| Formula | Space group | Theory | Result |
|---|---|---|---|
| FGeO3P | P21/c | r²SCAN+rVV10 | electron effective mass at 21° from [10$\bar{1}$] 0.73 m_0; b-axis electron effective mass 0.84 m_0; electron effective mass at 3° from [101] 0.94 m_0 |
| Y$_4$Bi$_3$P | No. 65 | r²SCAN+rVV10 | distance between the nearest yttrium and phosphorus atoms 2.94 Å; distance between the nearest yttrium and bismuth atoms 3.07 Å |
| Cs2RuF6 | I4/mmm | r²SCAN shifted to the HSE06 gap | ordinary refractive index at 589 nm 1.55; refractive index n$_c$ at 589 nm 1.57 |
| KFe$_2$Se$_3$ | No. 63 | r²SCAN+rVV10 | average volume per atom 25.0 Å³ per atom |